DFT results

* ordered Cd$_{0.25}$Zn$_{0.75}$Se$_{0.5}$Te$_{0.5}$ in Pm: MACE-MPA-0+D3(BJ) (machine-learned potential) cell volume 215.1 Å³, number of atoms in the cell 8